DFT results

compound & symmetry & theory & result \\
\hline
LiErTe$_{2}$ & R$\bar{3}$m, No. 166 & optB86b-vdW & unit-cell volume (hexagonal axes) 331.6 Å³; number of atoms in the cell 12 \\
Ti$_{2}$Nb$_{4}$N$_{3}$Cl$_{4}$F$_{2}$ & C2/m, No. 12 & r2SCAN+D4 & unit-cell volume 471.3 Å³; number of formula units Z 2 \\
Cd$_{2}$HgZnTe$_{4}$ & Pm, No. 6 & r²SCAN & unit-cell volume 268.4 Å³; number of formula units Z 1 \\
Co$_{2}$AsSb & Cm, No. 8 & GGA-PBEsol & unit-cell volume (24 atoms) 352.4 Å³ \\